DFT results

| compound | space group | functional | volume of the conventional unit cell (Z = 4) [Å³] |
|---|---|---|---|
| NbRuNiAl | #216 | HSE | 222.4 |